r²SCAN+rVV10 with HSE06 band edges run on rhombohedral hafnium disulfide (HfS₂) (space group R-3m), point defect Al(Hf), optimal growth conditions for forming the defect (remark: further charges may be stable) finished: formation energy with Fermi level at valence band top (charge +1) = 1.62 eV, formation energy with Fermi level at valence band top (charge 0) = 1.58 eV, formation energy with Fermi level at valence band top (charge -1) = 1.83 eV